Computed values

1. Ga3AlN4 (Cm): r²SCANh total spin moment per formula unit 0.00 μB
2. Li4WO5 (P-1): HSE06 total magnetic moment 0.00 μB per formula unit
3. RhPdCd2H2 (P4/mmm): r2SCAN net moment 0.00 μB per formula unit
4. Y3HfCo8 (R3m): r2SCAN magnetic moment 8.19 μB/formula unit
5. Al16P8I13Br11 (P1): r2SCAN total spin moment 0.00 μB/formula unit
6. NaMnO2 (Cmmm): r2SCAN magnetic moment 0.00 μB/formula unit
7. PtZnGa (P4_2/mmc): MS2 magnetic moment 0.00 μB per formula unit
8. ZrCo7 (Fm-3m): r2SCAN (remark: another spin order may be lower) magnetic moment 10.53 μB/formula unit
9. ScAlSe2Br2 (P-3m1): r²SCAN+D4 magnetic moment 0.00 μB per formula unit
10. Ba3VAlO6 (C2/c): r2SCAN (remark: another spin order may be lower) magnetic moment 2.00 μB/formula unit
11. K2MgPuS4 (P2/m): r2SCAN magnetic moment 4.0 μB/formula unit
12. L21 MnAu2Al: LDA total spin moment 3.76 μB/formula unit